Computed values

Q: What does HSE06 give for NaLa<sub>2</sub>(CO<sub>3</sub>)<sub>3</sub>F [P-6m2, #187]?
A: The computed lowest direct bandgap is 6.02 eV and the computed band gap in the presence of spin-orbit coupling is 6.02 eV.

Task: estimate the r2SCAN+rVV10 result for C17H12Cl2N2O2Pb [P-1].
Answer: mean atoms-in-molecules (AIM) charge on N -1.32 e, mean atoms-in-molecules (AIM) charge on H 0.09 e, mean atoms-in-molecules (AIM) charge on Pb 1.38 e, mean atoms-in-molecules (AIM) charge on C 0.21 e, mean atoms-in-molecules (AIM) charge on O -1.27 e and mean atoms-in-molecules (AIM) charge on Cl -0.49 e

Q: What does DD-RSH-CAM give for O on N's site in MgNH [P6/m] (site 6j at 0.14 0.63 0)?
A: The ε(+1/-1) − E<sub>v</sub> is 4.23 eV and the E<sub>c</sub> − ε(+1/-1) is 1.03 eV.

Task: estimate the r2SCAN+rVV10 result for K2LaYS4 [P2/m].
Answer: m*<sub>DOS</sub> (electrons) 0.92 m_0, effective density of states in the conduction band at 300 K 2.2e+19 cm^-3, E<sub>CB2</sub> − E<sub>CB1</sub> 0.07 eV, hole effective mass 1.1 m_0, density-of-states mass m<sub>d</sub>* for holes 1.6 m_0 and valence-band effective DOS at 300 K 5e+19 cm^-3

Task: estimate the r²SCAN result for Ti2KCs5O7(011) surface [#2].
Answer: E<sub>surf</sub> 0.3 J m-2

Task: estimate the r²SCAN result for Y<sub>5</sub>RuIr<sub>4</sub> [P4/mmm, #123].
Answer: mean atomic volume 20 Å³/atom

Q: What does r²SCAN give for YGaGe<sub>2</sub> [P4/mmm, #123]?
A: The (ρλ)_c is 10.01 10⁻¹⁶ Ω m².

Q: What does MACE-MPA-0 (machine-learned potential) give for vanadium(II) selenide [P6<sub>3</sub>/mmc, #194] (+2% uniaxial strain along [0001]) (remark: not the ground state)?
A: The lowest optical-branch frequency at the BZ center (negative for an imaginary mode) is 156.8 cm-1.

Q: What does SevenNet-l3i5 (machine-learned potential) give for neutral oxygen at an interstitial site in Ta<sub>3</sub>Si<sub>2</sub> [P4/mbm, #127] (30-atom cell, Si-rich)?
A: The defect formation enthalpy ΔH<sub>f</sub> is -1.6 eV.

Q: What does r2SCAN+SOC give for neutral interstitial tin in Au<sub>3</sub>Ag<sub>7</sub>Sn [P3m1, #156] (33-atom cell)?
A: The D(E) averaged from about 0.4 eV below to about 0.4 eV above E<sub>F</sub> is 0.282 states/eV per atom.

Task: estimate the r²SCAN result for BiCdO3 [R3].
Answer: incompressibility 116 GPa

Q: What does PBEsol give for LaHg<sub>3</sub>Al [I4mm, #107] (-0.5% biaxial strain in the (001) plane)?
A: The lowest optical-branch frequency at the BZ center (negative for an imaginary mode) is 36.06 cm-1.